DFT-PBEsol run on Ti4Au4Al3Tl (P-43m) finished: birefringence (extraordinary less ordinary index) = 0.000